First-principles data

1. Ti8MnCu3 [P4/mmm]: r2SCAN meta-GGA electron occupation of the 3d subshell per titanium atom 3.0, titanium 3d band centre (filled states only, Fermi level at zero) -1.38 eV, electron occupation of the 3d subshell per manganese atom 5.6, manganese 3d band centre (filled states only, Fermi level at zero) -2.58 eV, electron occupation of the 3d subshell per copper atom 9.7, copper 3d band centre (filled states only, Fermi level at zero) -3.54 eV
2. TaW5 [Cmmm], -1.2% uniaxial strain along [001]: AM05 D(E) averaged from about 0.2 eV below to about 0.2 eV above EF 0.367 states/eV per atom
3. C4H10CuIN2 [C2/m, monoclinic]: r²SCAN+rVV10 electron effective mass me* at 12° from a 0.38 mₑ, effective electron mass in the b direction 0.82 mₑ, electron effective mass at 12° from the normal to the ab plane 1.3 mₑ
4. alpha-Al2O3 [R-3c, rhombohedral], C_Al–Hf_Al center: PBE0 (remark: C_Al–Hf_Al(-3) has rearranged away from the named sites; the host may rearrange around C_Al–Hf_Al(-3); C_Al–Hf_Al(-4) can rearrange into a lower defect; C_Al–Hf_Al(-4) has rearranged away from the named sites; the host may rearrange around C_Al–Hf_Al(-4); C_Al–Hf_Al(-4) may not be converged) (3−/4−) defect level above the top of the valence band 6.77 eV
5. LiGaAs4 [P21/c], gap: G0W0, wavelength: 589, thickness: 30: r²SCAN+rVV10 with independent particles and G0W0's gap, at long wavelengths n(0) (IPA) 3.01, independent-particle birefringence Δn in the long-wavelength limit 0.092
6. SrGaH5 [Pnma]: r2SCAN meta-GGA ΔHf -0.30 eV/atom
7. Ga3CuMg3 [C2/m, monoclinic]: r2SCAN meta-GGA bare conduction-electron plasma energy Ep 5.69 eV, lowest bare plasma energy over all polarisations 4.79 eV, lowest plasmon frequency 13.35 eV, quasi-static Q_LSPR (−ε1/ε2) at 633 nm 0.25, solar absorptivity of the opaque material 31 %, luminous transmittance of a 10 nm thick film 18 %
8. CrIn2TeO8 [Cmmm, orthorhombic], (010) face, d_slab = 6.9 Å: HSE06 hybrid DFT calculated VBM–CBM gap 2.13 eV